First-principles data

Compound  Space group  Theory  Result
Sc2C  No. 166  PET-MAD-S 1.6 (machine-learned potential)  volume of the unit cell (hexagonal axes) 158.6 Å³; number of formula units Z 3
VNbCN  No. 160  PET-OMat-S (machine-learned potential)  unit cell volume (hexagonal axes) 122.3 Å³; number of formula units Z 3
CaCrFeC2  No. 119  r²SCAN  cell volume V 124.8 Å³; number of formula units Z 2
CoIr7  No. 225  GGA-PBEsol  volume of the unit cell (Z = 4) 438.3 Å³
PbCu2WO6  No. 63  r2SCAN+U  unit cell volume 558.0 Å³; number of formula units Z 4; volume per atom 13.95 Å³
Mg3Hg2S4Se  No. 119  LDA  volume of the conventional unit cell 471.3 Å³; number of atoms in the cell 20; volume per atom 23.57 Å³
Ba2SmInTe5  Cmc21  AM05  conventional cell volume 1297 Å³; number of atoms in the cell 36
LiCr4AlC2  No. 51  r²SCAN  volume of the unit cell 185.6 Å³; number of formula units Z 2
TlOsF6  No. 148  r²SCAN  conventional cell volume (hexagonal axes) 380.2 Å³; number of formula units Z 3
V5B6  Cmmm  r2SCAN+rVV10  cell volume (Z = 2) 189.0 Å³; volume per atom 8.590 Å³
Hg8S7Se  P3m1  PET-OMat-S (machine-learned potential)  unit cell volume (16 atoms) 439.2 Å³; volume per atom 27.45 Å³
Ca4Zr3TiO12  No. 2  HSE  conventional cell volume 248.2 Å³; number of atoms in the cell 20